Simulation summary

| formula | symmetry | system | functional | remark | result |
|---|---|---|---|---|---|
| Sr₃Zn₈ | Immm | - | DFT (r2SCAN) | - | reflectance (λ = 450 nm) 66 %; reflectance (λ = 550 nm) 71 %; reflectance (λ = 633 nm) 76 %; reflectance (λ = 650 nm) 77 % |
| NaRa₄B₃N₆ | Im3̄m | - | DFT (r2SCAN) | - | electron effective mass 0.32 m_0 |
| Tl2Cu2MnS4 | C2/m | - | DFT (r2SCAN) | - | E_form -0.51 eV per atom |
| CaZn₄Sn₃ | P4/mmm | - | DFT (r2SCAN) | - | ε″ (interband, 3 eV) 21; ε″ (interband, 5 eV) 4.3 |
| spinel cobalt ferrite | - | 600 K | r2SCAN+U | - | phonon frequency at 50% of cumulative κ_lat (grain size 100 nm) 91 cm⁻¹; phonon frequency at 90% of cumulative κ_lat (grain size 100 nm) 245 cm⁻¹ |
| Y₅Rh₂Cu | I4/mcm | - | DFT (r2SCAN) | - | ρλ along the worst axis 32.4 ×10⁻¹⁶ Ω m² |
| I41/amd ZrSiO4(110) on I4/mmm Ca4Sb2O(001) | - | - | r2SCAN+rVV10 | - | ideal work of separation (W_sep) 0.708 J m⁻²; shortest interfacial contact distance 2.30 Å; interface dipole barrier 0.329 eV |
| NiCuSb₂ | P3̄m1 | - | DFT (r2SCAN) | - | vib. free energy (50 K) 25 meV atom⁻¹; vib. free energy (100 K) 20 meV atom⁻¹; vib. free energy (200 K) -3 meV atom⁻¹; vib. free energy (298 K) -37 meV atom⁻¹; vib. free energy (600 K) -185 meV atom⁻¹; vib. free energy (1000 K) -441 meV atom⁻¹ |
| IrBi₂ | P2₁/c | - | r2SCAN+rVV10 | - | 5d-projected local density of states at the Fermi level per eV per iridium atom 0.062; 6s-projected local density of states at the Fermi level per eV per bismuth atom 0.009; 6p-projected local density of states at the Fermi level per eV per bismuth atom 0.061 |
| ordered Cd₀.₂Zn₀.₈S₀.₈Te₀.₂ | R3m | - | DFT (r2SCAN) | - | V/N 22.4 Å³ per atom |
| Ba₂MnTaO₆ | I4/mmm | - | GW (G0W0 from r2SCAN) | - | calculated band gap Eg 2.24 eV |
| Sr₂PtNpO₆ | C2/m | - | DFT (r2SCAN) | - | Np spin moment magnitude (with SOC) 0.91 μ_B |
| HfRu₂RhB | P4/mmm | - | DFT (r2SCAN) | - | real permittivity ε′ at 633 nm 14; optical dielectric constant (imaginary part, 633 nm) 16 |
| Y₃Au₂ | P4/mbm | - | DFT (r2SCAN) | - | ε″ (interband, 0.5 eV) 67; ε″ (interband, 0.75 eV) 48; ε″ (interband, 1 eV) 49; ε″ (interband, 1.25 eV) 40; ε″ (interband, 1.5 eV) 28; ε″ (interband, 2 eV) 13 |
| LaMg₇Zn₅ | Imm2 | - | DFT (r2SCAN) | - | elastic constant C44 40.9 GPa; elastic constant C55 40.0 GPa; elastic constant C66 37.0 GPa |
| manganese disilicide (MnSi₂) | P4/mmm | - | DFT (PBEsol) | - | E_form -0.21 eV per atom |
| AlB₃N₂P₂ | Cm | nanosheet, 2-layer slab | r2SCAN+D3(BJ) | - | fraction of incident light absorbed by the unsupported film at 589 nm 0.001 %; fraction of incident light absorbed by the unsupported film at 193 nm 24.18 % |
| Ag₄HfTe₄ | I4̄2m | - | r2SCAN+rVV10 | - | constant-volume specific heat capacity at 298 K 0.195 kJ/(kg K) |
| C₃H₁₀CuO₈ | P1̄ | - | r2SCAN+rVV10 | - | energy above the ground-state hull 52 meV atom⁻¹; crystal binding energy relative to isolated atoms 4.30 eV per atom; volumetric mass density 2.18 g/cm^3 |
| Ga3Al2N2As3 | R3m | - | AM05 | - | electronic density of states near the Fermi level (within about 0.2 eV) 0.100 states/eV per atom |
| Sr2AuSi | P21/m | - | DFT (r2SCAN) | - | mean atoms-in-molecules (AIM) charge on Sr 1.34 e; mean atoms-in-molecules (AIM) charge on Au -1.54 e; mean atoms-in-molecules (AIM) charge on Si -1.13 e |
| PbFCl-type BaHCl(001)/PbFCl-type BaHBr(001) | - | - | r2SCAN+rVV10 with HSE06 band edges | - | band offset VBM(BaHCl) − VBM(BaHBr) -0.514 eV; band offset CBM(BaHCl) − CBM(BaHBr) -0.160 eV |
| Mn5Si3-type Y₅Si₃(0001) on top of orthorhombic GeS(100) | - | - | r2SCAN+rVV10 | this method failed a lab check: work of separation | ideal work of separation (W_sep) 2.45 J m⁻² |
| C₂₁H₁₇N | P1̄ | - | r2SCAN+rVV10 | - | energy above the ground-state hull 158 meV atom⁻¹; crystal binding energy relative to isolated atoms 5.29 eV per atom; volumetric mass density 1.30 g/cm^3 |
| ordered In₀.₅Al₀.₅P₀.₂₅Sb₀.₇₅ | R3m | - | DFT (r2SCAN) | without LO-TO splitting | maximum zone-center phonon frequency (no LO-TO splitting) 417 cm⁻¹ |
| BaHSBr | P63mc | - | MS0 | - | V/N 30.3 Å³ per atom |
| Al₃Sc(111)/V-terminated V₃Si(001) | - | - | r2SCAN+rVV10 | - | separation work 3.22 J m⁻²; work of adhesion Wad (at most 2γ_metal) 3.00 J m⁻²; wetting angle 0 degrees; interfacial spacing d 1.63 Å |
| YbIn₂Sb₂ | P3̄m1 | - | MACE-MPA-0 (machine-learned potential) | - | lowest ω_opt(Γ) (< 0 if imaginary) 27.07 cm⁻¹ |
| KCuO | Cmcm | - | DFT (r2SCAN) | - | lowest ω_opt(Γ) (< 0 if imaginary) 45.53 cm⁻¹; average ε∞ 3.632; long-wavelength refractive index n∞ averaged over polarisation directions 1.906 |
| Y₂FeAu | P4/mmm | - | DFT (r2SCAN) | - | magnetic moment per atom 0.00 μB/atom |
| Sc2BiO2 | I4/mmm | - | DFT (PBEsol) | - | electronic density of states near the Fermi level (within about 0.2 eV) 0.114 states/eV per atom; G_VRH 37.78 GPa; modulus of elasticity (Hill average) 98.65 GPa; stiffness matrix element C11 166.7 GPa; stiffness matrix element C12 89.30 GPa; stiffness matrix element C13 34.90 GPa |
| NdFe₄Al₈ | I4/mmm | - | DFT (r2SCAN) | - | V/N 14.9 Å³ per atom |